DFT results

Within r2SCAN+U, Li6Fe5O12 (No. 5) is found to have a unit-cell volume (46 atoms) of 417.2 Å³. Within r2SCAN+rVV10, Zr4In2C3Bi2 (No. 164) is found to have a unit-cell volume (11 atoms) of 218.5 Å³ and a volume per atom of 19.86 Å³. Within HISS+SOC, SnS2 (tin disulfide) (No. 60) is found to have a unit cell volume (Z = 4) of 259.3 Å³. TiNb2Ru4Al (No. 166) was studied in r2SCAN+D3(BJ)-ATM, where its cell volume V (hexagonal axes) equals 353.2 Å³ and its number of atoms in the cell equals 24.